DFT results

## CuMnSeTe (R3m, no. 160)
PBEsol results
remark: not the ground state
cell volume (hexagonal axes, 12 atoms): 227.3 Å³
volume per atom: 18.94 Å³

## RbBaCl₃ (R-3, no. 148)
r2SCAN results
cell volume (hexagonal axes, 30 atoms): 1185 Å³

## SrRhCuGe2 (I-4m2)
PBEsol results
cell volume (Z = 2): 184.5 Å³
volume per atom: 18.45 Å³

## HgCd₃Se₄ (P-43m, no. 215)
HSE06 results
cell volume: 232.6 Å³
number of formula units Z: 1

## CsSbO₂ (C2/c, no. 15)
PBEsol results
cell volume (16 atoms): 375.2 Å³

## Y₂MnFe₃Al₄C₂ (Fmmm, no. 69)
PET-OMat-S (machine-learned potential) results
cell volume (Z = 4): 666.2 Å³
volume per atom: 13.88 Å³

## Li3TaO4 (Pmn21)
PBE results
cell volume: 185.9 Å³
number of atoms in the cell: 16

## In3PAs2 (P3m1)
PBEsol results
cell volume (Z = 1): 163.7 Å³

## Ba₂Ca₂PBiS (I4mm, no. 107)
SOGGA results
cell volume (14 atoms): 451.4 Å³

## mercuric peroxide (HgO₂) (Pa-3, no. 205)
MACE-MPA-0 (machine-learned potential) results
cell volume: 178.4 Å³
number of atoms in the cell: 12

## ScNiLiAl (Imm2, no. 44)
vdW-DF2 results
cell volume (8 atoms): 122.5 Å³
volume per atom: 15.31 Å³

## Sc₂FeAl₄Sn₂ (I4/mmm, no. 139)
AM05 results
cell volume: 335.0 Å³
number of formula units Z: 2

## Ti₃Ge (Pm-3m, no. 221)
mBEEF results
cell volume (4 atoms): 63.14 Å³
volume per atom: 15.79 Å³

## Mn₄Ga₄Al₃In (Imm2, no. 44)
MACE-MPA-0 (machine-learned potential) results
cell volume: 409.8 Å³
number of formula units Z: 2

## C3H12AlN (R3m)
r2SCAN+D3(BJ) results
cell volume (hexagonal axes, 51 atoms): 461.0 Å³
volume per atom: 9.039 Å³

## TaNbC₂ (Pmm2, no. 25)
PBE results
cell volume (4 atoms): 46.38 Å³